DFT results

Within r2SCAN with spin–orbit coupling, hole transport in orthorhombic TaNiP (Pnma, no. 62) (remark: The undoped crystal's own electrons and holes change the coefficient by 10 μV/K or more up to 10²¹ per cm³ at 300 K, up to 10²¹ at 600 K and up to 10²¹ at 900 K, and the second set's often at heavier doping and lower temperature too. Those values hang on the overlap, and on giving electrons and holes the same relaxation time. r2SCAN can close a real gap. HSE06 gives these bands no gap) is found to have a peak relaxation-time-normalized power factor at 300 K of 17 ×10¹⁰ W/(m K² s), a peak relaxation-time-normalized power factor at 600 K of 29 ×10¹⁰ W/(m K² s) and a peak relaxation-time-normalized power factor at 900 K of 17 ×10¹⁰ W/(m K² s).
Electron carriers in rhombohedral Sr6YRh(BO3)6 (R-3, no. 148) was studied in HSE06 with spin–orbit coupling (remark: The electrons are so heavy that they may hop rather than move in bands, which the calculation assumes), where its peak relaxation-time-normalized power factor at 300 K equals 7.5 ×10¹⁰ W/(m K² s), its peak relaxation-time-normalized power factor at 600 K equals 6.9 ×10¹⁰ W/(m K² s) and its peak relaxation-time-normalized power factor at 900 K equals 5.4 ×10¹⁰ W/(m K² s).
Electron carriers in orthorhombic ordered Rb0.5Li0.5Br (Cmcm, no. 63) was studied in r2SCAN with spin–orbit coupling, where its peak relaxation-time-normalized power factor at 300 K equals 2.6 ×10¹⁰ W/(m K² s), its peak relaxation-time-normalized power factor at 600 K equals 7.1 ×10¹⁰ W/(m K² s) and its peak relaxation-time-normalized power factor at 900 K equals 13 ×10¹⁰ W/(m K² s).
Electrons in CuScTe2 (R3m) was studied in r2SCAN with spin–orbit coupling (remark: The undoped crystal's own electrons and holes change the coefficient by 10 μV/K or more up to 10²⁰ per cm³ at 300 K, up to 10²⁰ at 600 K and up to 10²¹ at 900 K, and the second set's often at heavier doping and lower temperature too. Those values hang on the overlap, and on giving electrons and holes the same relaxation time. r2SCAN can close a real gap. HSE06 gives these bands a gap of 0.40 eV), where its peak relaxation-time-normalized power factor at 300 K equals 18 ×10¹⁰ W/(m K² s), its peak relaxation-time-normalized power factor at 600 K equals 46 ×10¹⁰ W/(m K² s) and its peak relaxation-time-normalized power factor at 900 K equals 70 ×10¹⁰ W/(m K² s).
Within HSE06 with spin–orbit coupling, electron carriers in monoclinic SiPN3 (P2_1, no. 4) is found to have a peak relaxation-time-normalized power factor at 300 K of 17 ×10¹⁰ W/(m K² s), a peak relaxation-time-normalized power factor at 600 K of 60 ×10¹⁰ W/(m K² s) and a peak relaxation-time-normalized power factor at 900 K of 100 ×10¹⁰ W/(m K² s).
Within HSE06 with spin–orbit coupling, electrons in SrCa4Se5 (C2/m) is found to have a peak relaxation-time-normalized power factor at 300 K of 10 ×10¹⁰ W/(m K² s), a peak relaxation-time-normalized power factor at 600 K of 29 ×10¹⁰ W/(m K² s) and a peak relaxation-time-normalized power factor at 900 K of 50 ×10¹⁰ W/(m K² s).
Within r2SCAN with spin–orbit coupling, electron carriers in pseudobrookite-type Sc2TiO5 is found to have a peak relaxation-time-normalized power factor at 300 K of 19 ×10¹⁰ W/(m K² s), a peak relaxation-time-normalized power factor at 600 K of 28 ×10¹⁰ W/(m K² s) and a peak relaxation-time-normalized power factor at 900 K of 27 ×10¹⁰ W/(m K² s).
Holes in NdZnSbO (P4/nmm) was studied in r2SCAN with spin–orbit coupling (remark: The undoped crystal's own electrons and holes change the coefficient by 10 μV/K or more up to 10¹⁸ per cm³ at 300 K, up to 10¹⁹ at 600 K and up to 10²⁰ at 900 K, and the second set's often at heavier doping and lower temperature too. Those values, of which some even have their sign reversed, hang on the gap, and on giving electrons and holes the same relaxation time. r2SCAN usually makes a gap too narrow. In the DFT code and without spin-orbit coupling, HSE06 gives these bands a gap of 0.83 eV), where its peak thermoelectric power factor per relaxation time at 300 K for a thermopower magnitude of 100 μV/K or more equals 7.9 ×10¹⁰ W/(m K² s).